Simulation summary

At the r2SCAN+rVV10 level, HfGeTe₄ (space group #36) shows a heat capacity at constant volume (50 K) of 69.6 J/(mol K), a heat capacity at constant volume (100 K) of 116.4 J/(mol K), a heat capacity at constant volume (200 K) of 139.8 J/(mol K), a heat capacity at constant volume (298 K) of 145.2 J/(mol K), a heat capacity at constant volume (600 K) of 148.2 J/(mol K) and a heat capacity at constant volume (1000 K) of 149.4 J/(mol K).

At the r²SCAN level, ZrNb₂Mn₃ (space group #123) shows an energy above the convex hull of 148 meV atom⁻¹, a cohesive energy of 4.65 eV/atom, a DOS at E_F of 0.87 per eV per atom, a band value of the electronic specific heat coefficient of 12.24 mJ/(mol K²) and a ρ_calc of 7.35 g cm⁻³.

At the r2SCAN+rVV10, harmonic level, Ba3Sr4O7 (space group R-3m) shows an edge wavenumber ratio ν_high/ν_low for the first gap in the r2SCAN lattice vibration spectrum (1 in the absence of a gap) of 1, a zero-point energy (ZPE) calculated with r2SCAN of 36.8 meV atom⁻¹ and a r2SCAN phonon entropy S_ph(298 K) of 427 J/(mol K).

According to PBEsol+DMFT at 600 K with a fixed double counting, HfTi₃ (space group #194) has a percentage of magnetic-ion-derived states at the poorer edge of the DMFT gap E_g, reported as 0 if E_g is zero or set by a wide band of 0.00 % and an electronic heat capacity coefficient by DMFT of 11.636 mJ/(mol K²).